## Ca4Ru (Ibam)
r²SCAN+rVV10 results
cell volume V: 671.6 Å³
number of formula units Z: 4
volume per atom: 33.58 Å³

## C2N2Se (Cmce)
MACE-MPA-0+D3(BJ) (machine-learned potential) results
remark: doubtful: it relaxed to a cell whose proportions differ from the given one's by over 8%
volume of the unit cell (40 atoms): 878.0 Å³
volume per atom: 21.95 Å³

## Bi2O3 (bismuth oxide) (Fdd2)
PET-MAD-S 1.6+D3(BJ) (machine-learned potential) results
volume of the unit cell: 662.6 Å³
number of atoms in the cell: 40
volume per atom: 16.56 Å³

## LaTaCoAu (Amm2)
MACE-MPA-0 (machine-learned potential) results
unit cell volume: 167.1 Å³
number of formula units Z: 2

## BeZnTe2 (P3m1)
DFT (PBEsol) results
volume of the unit cell (Z = 1): 99.92 Å³

## AgAuF4 (C2/m)
DFT (r2SCAN) results
unit-cell volume (Z = 2): 194.8 Å³
volume per atom: 16.23 Å³

## HoMnO3 (holmium manganite) (P6_3cm)
SCAN results
unit-cell volume: 362.1 Å³
number of formula units Z: 6

## Fe8Co4SiGe3 (P-43m)
DFT (r2SCAN) results
volume of the conventional unit cell: 181.7 Å³
number of atoms in the cell: 16

## KRu2Ge2 (Fddd)
DFT (r2SCAN) results
cell volume V: 843.2 Å³
number of formula units Z: 8

## Fe3CoAl4 (P4/mmm)
DFT (PBEsol) results
conventional cell volume (Z = 1): 91.55 Å³

## chalcopyrite CdGeAs2 (I-42d)
DFT (r2SCAN) results
unit-cell volume: 404.0 Å³
number of formula units Z: 4

## YNi (P63/mmc)
PET-OMat-S (machine-learned potential) results
cell volume V: 83.42 Å³
number of atoms in the cell: 4
volume per atom: 20.85 Å³

## Sn2SSe3 (P3m1)
optB86b-vdW results
volume of the unit cell: 145.2 Å³
number of formula units Z: 1

## PbLaAlS4 (P2_1)
DFT (r2SCAN) results
cell volume V (Z = 2): 355.0 Å³

## Cs3Bi2V3O12 (Cc)
DFT (r2SCAN) results
volume of the conventional unit cell (80 atoms): 1442 Å³

## Ac3GeN (Pm-3m)
DFT (r2SCAN) results
cell volume (5 atoms): 144.9 Å³

## Y2Si (R-3m)
DFT (PBEsol) results
volume of the conventional unit cell (hexagonal axes): 257.4 Å³
number of formula units Z: 3

## ZnTe (zinc telluride) (P6_3/mmc)
DFT (r2SCAN) results
unit-cell volume (Z = 2): 94.85 Å³
volume per atom: 23.71 Å³

## La4O4Se3 (Amm2)
hybrid DFT (HSE06) results
cell volume: 463.3 Å³
number of formula units Z: 2

## CuSnO2 (P4mm)
rev-vdW-DF2 results
unit cell volume: 63.94 Å³
number of atoms in the cell: 4

## Pb2BiNbO6 (Pmm2)
DFT (LDA) results
volume of the unit cell (Z = 1): 160.8 Å³

## LaOSe (I4/mmm)
DFT (r2SCAN) results
unit cell volume: 258.7 Å³
number of atoms in the cell: 12

## YRuSi (P-6m2)
DFT (r2SCAN) results
unit cell volume: 58.82 Å³
number of formula units Z: 1
volume per atom: 19.61 Å³

## Fe3Pt4Ni4 (Immm)
SevenNet-0 (machine-learned potential) results
remark: doubtful: it relaxed to a cell whose proportions differ from the given one's by over 8%
volume of the unit cell (22 atoms): 287.7 Å³
volume per atom: 13.08 Å³